Rb3NaCr2O8 in P-3m1 / DFT-HSE06 / HSE06 birefringence at 193 nm 0.201 / n(193 nm, HSE06) 2.10